Task: estimate the r²SCAN result for Pt6Si5 (P2_1/m).
Answer: mean Pt on-site force constant 187 N/m and mean Si on-site force constant 172 N/m

Q: What does r2SCAN+U give for LiSrNiF6 (P-31c)?
A: The mean Li on-site force constant is 52 N/m, the mean Sr on-site force constant is 120 N/m, the mean Ni on-site force constant is 394 N/m and the mean F on-site force constant is 108 N/m.

Q: What does r²SCAN give for La4Ge3S12 (R3c)?
A: The mean La on-site force constant is 105 N/m, the mean Ge on-site force constant is 261 N/m and the mean S on-site force constant is 123 N/m.

Task: estimate the r²SCAN result for M-DyTaO4.
Answer: mean Dy on-site force constant 226 N/m, mean Ta on-site force constant 623 N/m and mean O on-site force constant 237 N/m

Task: estimate the r²SCAN result for La6NiGe2S14 (P3).
Answer: mean La on-site force constant 117 N/m, mean Ni on-site force constant 60 N/m, mean Ge on-site force constant 269 N/m and mean S on-site force constant 114 N/m

Q: What does r²SCAN give for BiPtSbO6 (P-31c)?
A: The mean Bi on-site force constant is 133 N/m, the mean Pt on-site force constant is 706 N/m, the mean Sb on-site force constant is 541 N/m and the mean O on-site force constant is 218 N/m.

Q: What does r²SCAN give for Y6Zn23 (Fm-3m)?
A: The mean Y on-site force constant is 106 N/m and the mean Zn on-site force constant is 80 N/m.

Task: estimate the r2SCAN+rVV10 result for AgIn2SbTe2 (I-4m2).
Answer: mean Ag on-site force constant 52 N/m, mean In on-site force constant 111 N/m, mean Sb on-site force constant 136 N/m and mean Te on-site force constant 103 N/m

Q: What does r²SCAN give for YMgCuP2 (P3m1)?
A: The mean Y on-site force constant is 125 N/m, the mean Mg on-site force constant is 113 N/m, the mean Cu on-site force constant is 51 N/m and the mean P on-site force constant is 145 N/m.

Q: What does r²SCAN give for Na2Mg2RuH8 (Pbam)?
A: The mean Na on-site force constant is 38 N/m, the mean Mg on-site force constant is 103 N/m, the mean Ru on-site force constant is 511 N/m and the mean H on-site force constant is 77 N/m.

Q: What does r²SCAN give for LaRh3B (Pm-3m)?
A: The mean La on-site force constant is 128 N/m, the mean Rh on-site force constant is 127 N/m and the mean B on-site force constant is 166 N/m.

Task: estimate the r²SCAN result for BaZnO2 (P3_121).
Answer: mean Ba on-site force constant 103 N/m, mean Zn on-site force constant 183 N/m and mean O on-site force constant 137 N/m

Q: What does r2SCAN+rVV10 give for SrCaMgBi2 (Cmc2_1)?
A: The mean Sr on-site force constant is 47 N/m, the mean Ca on-site force constant is 64 N/m, the mean Mg on-site force constant is 68 N/m and the mean Bi on-site force constant is 78 N/m.

Task: estimate the r2SCAN+rVV10 result for K2HgSnSe4 (I-42m).
Answer: mean K on-site force constant 30 N/m, mean Hg on-site force constant 63 N/m, mean Sn on-site force constant 195 N/m and mean Se on-site force constant 90 N/m

Task: estimate the r²SCAN result for Hf6Pt7Al16 (Fm-3m).
Answer: mean Hf on-site force constant 163 N/m, mean Pt on-site force constant 170 N/m and mean Al on-site force constant 150 N/m

Task: estimate the r2SCAN+rVV10 result for SbAsTe3 (C2/m).
Answer: mean Sb on-site force constant 82 N/m, mean As on-site force constant 77 N/m and mean Te on-site force constant 73 N/m